First-principles data

Bi4ZnMgSe8 (R3m, rhombohedral)
functional: r2SCAN meta-GGA
cell volume V (hexagonal axes): 1230 Å³
number of formula units Z: 3

AlInNSb (P-4m2, tetragonal)
functional: r2SCAN meta-GGA
cell volume V (Z = 2): 160.9 Å³

TiLa2CaO6 (P21/c, monoclinic)
functional: DFT (PBE)
cell volume V (20 atoms): 276.6 Å³

Ni2Mn2Ba2SbAs3 (C2, monoclinic)
functional: SevenNet-l3i5 (machine-learned potential)
cell volume V: 441.4 Å³
number of atoms in the cell: 20

NiCuRb2Cl6 (P-3m1, trigonal)
functional: DFT (PBEsol)
remark: doubtful
cell volume V (10 atoms): 235.2 Å³
volume per atom: 23.52 Å³

Al2MoTi5 (I4/mmm, tetragonal)
functional: r2SCAN meta-GGA
cell volume V: 262.9 Å³
number of atoms in the cell: 16

ScAuCl4 (C2/m, monoclinic)
functional: PET-MAD-S 1.6+D3(BJ) (machine-learned potential)
cell volume V: 298.9 Å³
number of formula units Z: 2
volume per atom: 24.91 Å³

PbGe5C6 (P3m1, trigonal)
functional: PET-MAD-S 1.6 (machine-learned potential)
cell volume V (Z = 1): 155.2 Å³
volume per atom: 12.94 Å³

rock-salt HfN (Fm-3m, cubic)
functional: TM
cell volume V (Z = 4): 91.55 Å³

Ni9PtFeMn (P4mm, tetragonal)
functional: DFT (PBE)
cell volume V: 139.1 Å³
number of formula units Z: 1

SnZnCu2S3Se (Cc, monoclinic)
functional: PET-MAD-S 1.6 (machine-learned potential)
cell volume V: 664.3 Å³
number of atoms in the cell: 32
volume per atom: 20.76 Å³

In2S3 (R-3, rhombohedral)
functional: r2SCAN meta-GGA
cell volume V (hexagonal axes, 30 atoms): 692.7 Å³

LiTcO4 (Fd-3m)
functional: r2SCAN meta-GGA
cell volume V (Z = 8): 643.2 Å³

AgK2LiO2 (I4/mmm, tetragonal)
functional: r2SCAN+D3(BJ)
cell volume V (Z = 2): 229.2 Å³

Zr3HfS8 (C2/m, monoclinic)
functional: r2SCAN+D3(BJ)
cell volume V: 541.6 Å³
number of formula units Z: 2

As4Se2S3 (P21/m)
functional: r2SCAN+rVV10
cell volume V: 473.9 Å³
number of formula units Z: 2

Sn4Ag6Ca3Si2 (C2/m, monoclinic)
functional: HSE06 hybrid DFT
cell volume V (Z = 2): 687.9 Å³

MgZnO2 (P4/mmm)
functional: DFT-LDA
cell volume V: 36.82 Å³
number of formula units Z: 1

AlGaAs2Sb4 (Cm, monoclinic)
functional: r2SCAN meta-GGA
cell volume V: 409.3 Å³
number of formula units Z: 2
volume per atom: 25.58 Å³

MgHfIrAl (F-43m)
functional: r2SCAN+D3(BJ)-ATM
cell volume V (Z = 4): 258.4 Å³

In3La7O2 (Cmmm, orthorhombic)
functional: r2SCAN meta-GGA
cell volume V (24 atoms): 651.6 Å³
volume per atom: 27.15 Å³

CuCoSi4 (R-3m, rhombohedral)
functional: DFT (PBEsol)
cell volume V (hexagonal axes, Z = 3): 240.5 Å³

In6P2NAs3 (P31m, trigonal)
functional: GFN1-xTB (tight binding)
cell volume V (Z = 1): 302.3 Å³

Ti3Cu2O (P4132)
functional: r2SCAN meta-GGA
cell volume V: 299.5 Å³
number of formula units Z: 4